Simulation summary

PBEsol+U predicts that NpCl3 in P63/m has a net spin moment of 1.00 μB/atom.
r2SCAN+U+rVV10 predicts that Cs₃SrMn₂Cl₉ in P-3m1 has a net spin moment of 0.00 μB/atom.
DFT (r2SCAN) gives Zr₂NiAsP in P6₃/mmc a maximum phonon energy of 53 meV.
r2SCAN+rVV10 predicts that AlTaWO₇ in Pnna has a theoretical Eg of 1.98 eV.
DFT (r2SCAN) gives Y₂MgIr₄Sn₃ in P-4m2 an Y 4d contribution to N(EF) in states per eV per Y atom of 0.63, an Ir 5d contribution to N(EF) in states per eV per Ir atom of 0.45, a Sn 5s contribution to N(EF) in states per eV per Sn atom of 0.056 and a Sn 5p contribution to N(EF) in states per eV per Sn atom of 0.36.
DFT (r2SCAN) gives a randomly substituted solid solution of Ta₁.₅Hf₀.₅Si in I4/mcm an E_mix of 10.2 meV atom⁻¹, a regular-solution interaction parameter of 0.082 eV per shared site, a ρ of 13.01 g/cm3 and a volume in excess of the Vegard's law prediction of -0.4 %.
DFT (r2SCAN) gives Pd5Sn in R32 a ρab (phonon-limited, 300 K) of 7.335 μΩ·cm, a 300 K lattice-scattering resistivity along c of 16.61 μΩ·cm, a λe-ph of 0.177 and an electron MFP at 300 K of 13.14 nm.
DFT (r2SCAN) gives PrRhIn5 in P4/mmm an Im ε_inter at ħω = 0.5 eV of 33, an Im ε_inter at ħω = 0.75 eV of 31, an Im ε_inter at ħω = 1 eV of 28, an Im ε_inter at ħω = 1.25 eV of 24, an Im ε_inter at ħω = 1.5 eV of 26 and an Im ε_inter at ħω = 2 eV of 26.
r2SCAN+rVV10 gives InAsSe₃ in C2/m a shear elastic modulus of 6.9 GPa, a Young's modulus of 18.6 GPa, a ν of 0.35, a ρ of 4.83 g/cm3, a K of 16.3 GPa and a universal anisotropy of 34.
DFT (r2SCAN) predicts that crystalline RhRu on a-Al₂O₃ (remark: a learned potential made the glass; this method failed its lab check) has an EWF of 5.005 eV.
r2SCAN+rVV10 gives CsPb2GaCl8 in P-1 a mean energy of the filled gallium 4s states measured from the valence band edge of -7.39 eV, a Ga 4p electron count per atom (filled states) of 1.6, a Cl 3p electron count per atom (filled states) of 5.5 and a mean energy of the filled chlorine 3p states measured from the valence band edge of -1.71 eV.
r2SCAN+rVV10 shifted to the HSE06 gap predicts that BaAg2SnSe2S2 in C2 has a theoretical onset energy in excess of the band gap Eg of 1.26 eV, a direct absorption onset at α = 10 μm⁻¹ of 2.86 eV, an α_direct at λ = 589 nm of 0.38 per μm and a theoretical maximum power conversion efficiency of a 0.5 μm thick solar cell from direct absorption of 8.4 %.